Calculated properties

formula  symmetry  method  result
Hf₆RhIn₂  P6̄2m  r²SCAN  Hf 5d PDOS per atom integrated over occupied states 3.0; hafnium 5d band centre (filled states only, Fermi level at zero) -1.65 eV; Rh 4d PDOS per atom integrated over occupied states 8.2; rhodium 4d band centre (filled states only, Fermi level at zero) -3.43 eV; In 5s PDOS per atom integrated over occupied states 1.1; indium 5s band centre (filled states only, Fermi level at zero) -6.07 eV
HfTi₂C₃  P3̄m1  r²SCAN  Hf 5d PDOS per atom integrated over occupied states 2.9; Ti 3d PDOS per atom integrated over occupied states 2.7; C 2p PDOS per atom integrated over occupied states 3.3; carbon 2p band centre (filled states only, Fermi level at zero) -2.96 eV
Remeika phase Sm₃Ir₄Sn₁₃  -  r²SCAN  Sm 5d PDOS per atom integrated over occupied states 2.2; samarium 5d band centre (filled states only, Fermi level at zero) -2.92 eV; Ir 5d PDOS per atom integrated over occupied states 8.2; iridium 5d band centre (filled states only, Fermi level at zero) -3.17 eV; Sn 5s PDOS per atom integrated over occupied states 1.4; tin 5s band centre (filled states only, Fermi level at zero) -7.51 eV
Sr₂Ni₁₅Cu₂  R3̄m  r²SCAN  Ni 3d PDOS per atom integrated over occupied states 8.9; nickel 3d band centre (filled states only, Fermi level at zero) -2.01 eV; Cu 3d PDOS per atom integrated over occupied states 9.8; copper 3d band centre (filled states only, Fermi level at zero) -2.89 eV
Sr₂DyPuO₆  P2₁/c  r²SCAN+U  Dy 5d PDOS per atom integrated over occupied states 1.3; occupied Dy 5d band centre relative to the VBM -2.57 eV; Pu 6d PDOS per atom integrated over occupied states 1.6; occupied Pu 6d band centre relative to the VBM -2.98 eV; Pu 5f PDOS per atom integrated over occupied states 4.6; occupied Pu 5f band centre relative to the VBM -1.47 eV
HfSi₂ (hafnium disilicide)  P6₂22  r²SCAN  Hf 5d PDOS per atom integrated over occupied states 3.4; hafnium 5d band centre (filled states only, Fermi level at zero) -2.47 eV; Si 3p PDOS per atom integrated over occupied states 2.7; silicon 3p band centre (filled states only, Fermi level at zero) -3.36 eV
ZnMo₂O₇  P2₁  r²SCAN  Zn 3d PDOS per atom integrated over occupied states 9.9; occupied Zn 3d band centre relative to the VBM -3.90 eV; Mo 4d PDOS per atom integrated over occupied states 3.4; occupied Mo 4d band centre relative to the VBM -3.85 eV; O 2p PDOS per atom integrated over occupied states 4.8; occupied O 2p band centre relative to the VBM -2.25 eV
Ag₂US₃  C2/m  r²SCAN  Ag 4d PDOS per atom integrated over occupied states 9.8; occupied Ag 4d band centre relative to the VBM -4.16 eV; U 6d PDOS per atom integrated over occupied states 2.3; U 5f PDOS per atom integrated over occupied states 2.9; occupied U 5f band centre relative to the VBM -0.99 eV; S 3p PDOS per atom integrated over occupied states 4.6
LaSc₃Co  Pm3̄m  r²SCAN  Co 3d PDOS per atom integrated over occupied states 8.0; cobalt 3d band centre (filled states only, Fermi level at zero) -2.03 eV
Ba4ZnBi4  P42/nmc  r²SCAN+rVV10  Ba 5p PDOS per atom integrated over occupied states 6.0; barium 5p band centre (filled states only, Fermi level at zero) -13.24 eV; Zn 3d PDOS per atom integrated over occupied states 10; zinc 3d band centre (filled states only, Fermi level at zero) -6.92 eV; Bi 6s PDOS per atom integrated over occupied states 1.9; bismuth 6s band centre (filled states only, Fermi level at zero) -9.76 eV
C₁₀H₆Br₂Cl₂CuI₂N₂  C2/c  r²SCAN+rVV10  H 1s PDOS per atom integrated over occupied states 0.7; occupied H 1s band centre relative to the VBM -6.16 eV; I 5p PDOS per atom integrated over occupied states 4.9; occupied I 5p band centre relative to the VBM -1.46 eV; Br 4p PDOS per atom integrated over occupied states 4.9; occupied Br 4p band centre relative to the VBM -2.55 eV
Ba₂NbMoN₅  Cmc2₁  r²SCAN  Ba 5p PDOS per atom integrated over occupied states 5.9; occupied Ba 5p band centre relative to the VBM -11.64 eV; Nb 4d PDOS per atom integrated over occupied states 3.2; occupied Nb 4d band centre relative to the VBM -2.68 eV; Mo 4d PDOS per atom integrated over occupied states 3.9; occupied Mo 4d band centre relative to the VBM -3.89 eV